Computed values

| crystal | space group | method | remark | result |
|---|---|---|---|---|
| Mn2GeSe5 | C2221 | HSE06+D3 | - | magnetic moment 0.00 μB per formula unit |
| ZnHgO2 | C2/c | r2SCAN | - | magnetic moment 0.00 μB/formula unit |
| Ag5Sb2Ni3O10 | P-1 | r2SCAN | another spin order may be lower | net magnetic moment 2.58 μB/formula unit |
| PtScSi | Pnma | revTPSS | - | net moment per formula unit 0.00 μB |